At the vdW-DF2 level, Y on the Ba site in Ba₂CuO₃ (space group Immm) (1 in 10) (remark: doubtful: the average over energy may be far from the value at the Fermi level itself, and can even change the other way) shows a density of states N(E) averaged over approximately EF ± 0.4 eV of 0.177 states/eV per atom.
At the BEEF-vdW level, Ge substituting for Ti in 1T-TiTe2 (space group P-3m1) (1 in 9) shows a density of states N(E) averaged over approximately EF ± 0.4 eV of 0.524 states/eV per atom.
According to HSE06, a neutral B interstitial in Zr3NiAuCuAl3 (space group P3) (27-atom cell) has a density of states N(E) averaged over approximately EF ± 0.4 eV of 0.364 states/eV per atom.
According to HSE06, MgSiB₄ (space group P6/mmm) has a density of states N(E) averaged over approximately EF ± 0.4 eV of 0.133 states/eV per atom.
At the r²SCAN level, Fe₁₄CoNi (space group I4/mmm) (+2% biaxial strain in the (001) plane, other dimensions held) shows a density of states N(E) averaged over approximately EF ± 0.4 eV of 0.570 states/eV per atom, a degree of spin polarisation around EF of -48.61 % and a largest single-site spin moment (m_max) of 2.760 μB.
According to SCAN+rVV10, Fe₄Co₇Pt₃ (space group P4mm) has a density of states N(E) averaged over approximately EF ± 0.4 eV of 0.514 states/eV per atom, a degree of spin polarisation around EF of -48.43 % and a largest single-site spin moment (m_max) of 2.959 μB.
At the HSE06 level, W substituting for Ti (site 2 of 3) in Ti4Mo3Al9 (space group P4/mmm) (1 in 8) shows a density of states N(E) averaged over approximately EF ± 0.4 eV of 0.405 states/eV per atom.
According to HSE03, Pt₅Al₃ (space group Pbam) has a density of states N(E) averaged over approximately EF ± 0.4 eV of 0.240 states/eV per atom.
According to r²SCAN, RhIn₂ (space group Fm-3m) has a density of states N(E) averaged over approximately EF ± 0.4 eV of 0.481 states/eV per atom.
According to r²SCAN+rVV10, ScFe₂Pt₉ (space group P4/mmm) (remark: not the ground state) has a density of states N(E) averaged over approximately EF ± 0.4 eV of 0.677 states/eV per atom, a degree of spin polarisation around EF of -8.69 % and a largest single-site spin moment (m_max) of 3.636 μB.
At the PBEsol level, a neutral missing Zn atom (site 1 of 3) in Zr₄NbZn₅ (space group P4/mmm) (40-atom cell) shows a density of states N(E) averaged over approximately EF ± 0.4 eV of 0.726 states/eV per atom.
At the HSE12s level, W₂Ru₅Ir (space group I4/mmm) shows a density of states N(E) averaged over approximately EF ± 0.4 eV of 0.600 states/eV per atom.
At the r²SCAN level, Ba₆GaBi₂ (space group P-62m) shows a density of states N(E) averaged over approximately EF ± 0.4 eV of 1.006 states/eV per atom.
At the HSE06 level, a Lu substitutional in silver (space group Fm-3m) (1 in 27) shows a density of states N(E) averaged over approximately EF ± 0.4 eV of 0.284 states/eV per atom.
At the HSE06 level, Bi substituting for Te (next to 3 Ir) in RhIr2Te6 (space group C2/m) (4.17% Bi) shows a density of states N(E) averaged over approximately EF ± 0.4 eV of 0.195 states/eV per atom.
According to vdW-DF3-opt2, niobium dioxide (space group C2/m) has a density of states N(E) averaged over approximately EF ± 0.4 eV of 0.314 states/eV per atom and an E − E(I41/a) of 53.49 meV atom⁻¹.
At the r²SCAN+rVV10 level, As on the Se site (next to 1 Mo and 2 Ti) in a sheet of TiMoSe₄ (12.5% As) shows a density of states N(E) averaged over approximately EF ± 0.4 eV of 0.613 states/eV per atom.
According to HSE12s, Sc₅TiW₂Zn₄ (space group I4mm) has a density of states N(E) averaged over approximately EF ± 0.4 eV of 0.832 states/eV per atom.
At the PBEsol level, a neutral missing S atom (site 4 of 4) in WMo₂VS₈ (space group P-6m2) (36-atom cell) shows a density of states N(E) averaged over approximately EF ± 0.4 eV of 0.178 states/eV per atom, a degree of spin polarisation around EF of 8.42 %, a total spin moment per cell of 1.288 μB and a largest single-site spin moment (m_max) of 0.450 μB.
According to PBEsol, Ir on the Co site (site 2 of 3) in Co₅Cu₂Al₇ (space group P4/mmm) (20% Ir) (remark: doubtful: the cells may be in different spin or electronic states, so their differences needn't come from the stated change) has a density of states N(E) averaged over approximately EF ± 0.4 eV of 0.390 states/eV per atom.
According to rev-vdW-DF2, TaW3S7Te (space group P3m1) (+1.5% uniaxial strain along [11-20]) has a density of states N(E) averaged over approximately EF ± 0.4 eV of 0.216 states/eV per atom, an E(ε) − E(0) of 2.527 meV atom⁻¹ and a uniaxial stress (tension positive) of 2.842 GPa.
According to r²SCAN+rVV10, Cu on the Co site (next to 8 Co and 4 Nb) in TaNbCo₅Ni (space group P4/mmm) (1 in 20) has a density of states N(E) averaged over approximately EF ± 0.4 eV of 0.418 states/eV per atom, a degree of spin polarisation around EF of -61.06 %, a total spin moment per cell of 8.795 μB and a largest single-site spin moment (m_max) of 0.840 μB.
According to HLE17, RuPd₇ (space group Fm-3m) has a density of states N(E) averaged over approximately EF ± 0.4 eV of 1.618 states/eV per atom.
At the PBEsol level, Pd₆HfGe₄ (space group P-6m2) shows a density of states N(E) averaged over approximately EF ± 0.4 eV of 0.364 states/eV per atom, a Voigt–Reuss–Hill shear modulus of 40.45 GPa, a modulus of elasticity (Hill average) of 112.5 GPa, an elastic tensor component C11 of 222.6 GPa, an elastic tensor component C12 of 129.0 GPa and an elastic tensor component C13 of 164.3 GPa.